Crystal	Symmetry	Case	Theory	Remark	Result
Pd3Au2Al	No. 65	Zn_Pd center (13-fold site), 5.56% Zn	HSE	-	density of states within about 0.4 eV of the Fermi level 0.236 states/eV per atom
zinc-blende CdTe	F-43m	P on Te's site next to a vacancy of Cd	HSE	the host may rearrange around P_Te–v_Cd(-1); P_Te–v_Cd can rearrange into a lower defect	binding energy (positive if they attract) (Fermi level at mid-gap) -0.13 eV